DFT results

Within r2SCAN, ErZnIn [P63/mmc] is found to have a convex hull distance ΔE_hull of 53 meV atom⁻¹, an electronic DOS g(EF) of 0.59 per eV per atom, an unenhanced Sommerfeld coefficient γ of 4.14 mJ/(mol K²) and a crystal density of 8.79 g/cm3.
Within r2SCAN, the Y-Mg-Hf compound YMg6Hf [Cmmm] is found to have a convex hull distance ΔE_hull of 94 meV atom⁻¹, a cohesive energy (E_coh) of 2.55 eV/atom, an electronic DOS g(EF) of 0.43 per eV per atom, an unenhanced Sommerfeld coefficient γ of 8.00 mJ/(mol K²), a crystal density of 3.68 g/cm3 and a formation enthalpy with spin-orbit coupling of 0.041 eV/atom.